First-principles data

[r2SCAN+rVV10] RhSCl (P2/m): unit cell volume (6 atoms) = 111.3 Å³
[DFT (r2SCAN)] yttrium vanadium oxide YV₇O₁₉ (P6₃mc): cell volume V (54 atoms) = 1091 Å³, volume per atom = 20.20 Å³
[DFT-PBE] HfTa2C2Si (P3m1): unit cell volume = 82.05 Å³, number of atoms in the cell = 6
[r2SCANh] Ca2Sn (Pnma): volume of the unit cell (Z = 4) = 382.8 Å³, volume per atom = 31.90 Å³
[MEAM (force field)] hcp vanadium metal (P6₃/mmc) (remark: doubtful: it relaxed to a cell whose proportions differ from the given one's by over 8%): conventional cell volume = 28.02 Å³, number of atoms in the cell = 2, volume per atom = 14.01 Å³
[DFT (r2SCAN)] Sr2CdO3 (Imm2): cell volume = 189.7 Å³, number of atoms in the cell = 12, volume per atom = 15.81 Å³
[DFT-PBE] K2ThO3 (C2/c): unit cell volume = 442.6 Å³, number of formula units Z = 4
[hybrid DFT (HSE06)] indium tungsten oxide In₂WO₃ (P2₁/c): unit cell volume = 829.4 Å³, number of formula units Z = 8
[PBE+D3(BJ)] sodium cadmium telluride Na₂Cd₃Te₄ (P4̄3m): volume of the conventional unit cell = 297.3 Å³, number of atoms in the cell = 9, volume per atom = 33.03 Å³
[r2SCAN+rVV10] Th₂SrN₃F (R3̄m): cell volume (hexagonal axes) = 713.2 Å³, number of atoms in the cell = 42
[DFT-PBEsol] Ta₂ZrSiC₂ (P6₃mc): conventional cell volume (12 atoms) = 159.5 Å³, volume per atom = 13.29 Å³
[DFT (r2SCAN)] strontium palladium lithium nitride Sr₂PdLiN (P4/mmm): cell volume V (5 atoms) = 107.3 Å³
[DFT (r2SCAN)] potassium tin antimonide KSnSb (P6₃mc): unit cell volume (Z = 2) = 220.8 Å³
[PET-MAD-S 1.6 (machine-learned potential)] AgRhPdZn (F-43m): unit-cell volume (Z = 4) = 236.0 Å³, volume per atom = 14.75 Å³
[r2SCAN+U] W₈Cu₈BiBa₁₅O₄₈ (Pm): volume of the unit cell (80 atoms) = 1086 Å³
[r2SCAN+rVV10] cesium tin antimonide Cs₃SnSb₃ (Cm): conventional cell volume (14 atoms) = 615.2 Å³, volume per atom = 43.94 Å³
[r2SCAN+rVV10] C₁₀H₈N₆O₄Tl₂ (P2₁/c): cell volume V (60 atoms) = 664.8 Å³, volume per atom = 11.08 Å³
[PET-OMat-S (machine-learned potential)] Bi₂ScSeS₃Cl (Cm) (remark: doubtful: it relaxed to a cell whose proportions differ from the given one's by over 8%): unit cell volume (Z = 2) = 413.6 Å³
[DFT-PBEsol] indium gallium aluminum antimonide InGaAlSb₃ (Cm): volume of the unit cell = 367.6 Å³, number of atoms in the cell = 12
[r2SCAN+D3(BJ)] Zr₅S₆Te₄ (P3m1): unit cell volume = 388.9 Å³, number of formula units Z = 1
[DFT (r2SCAN)] Hf₄GeC₂P (P6̄m2): unit-cell volume = 124.1 Å³, number of formula units Z = 1, volume per atom = 15.51 Å³
[hybrid DFT (HSE06)] Ga₂CuAsTe₂ (I4̄m2): unit cell volume = 311.6 Å³, number of atoms in the cell = 12, volume per atom = 25.97 Å³
[DFT-PBEsol] ScAgIn intermetallic (Amm2): volume of the unit cell = 121.1 Å³, number of atoms in the cell = 6
[Buckingham (force field)] anatase TiO2 (I41/amd): unit cell volume (12 atoms) = 136.0 Å³
[DFT-PBEsol] Al₂In₆N₅As₃ (Cm): unit-cell volume = 570.6 Å³, number of formula units Z = 2
[DFT (r2SCAN)] rhenium boride Re₂B₃ (P3̄m1): cell volume (10 atoms) = 96.30 Å³
[rev-vdW-DF2] magnesium aluminum tin oxide MgAl₂SnO₆ (P3̄m1): unit cell volume (Z = 1) = 113.2 Å³
[DFT (r2SCAN)] Bi₂Ag₂Pb₂Se₃S₃ (Pm): unit cell volume = 316.4 Å³, number of formula units Z = 1
[DFT-PBEsol] Ti₂V₂Cu intermetallic (Fmmm): unit cell volume (20 atoms) = 279.9 Å³
[vdW-DF3-opt1] mercury zinc selenide HgZnSe₂ (Pna2₁): cell volume V = 410.5 Å³, number of formula units Z = 4, volume per atom = 25.66 Å³
[GFN1-xTB (tight binding)] PtSSe (C2) (remark: doubtful: this method may have relaxed the cell to another structure than the given one): cell volume (Z = 8) = 435.5 Å³
[PBE+U] WGd₃O₆Br₃ (P6₃/m): cell volume (Z = 2) = 432.6 Å³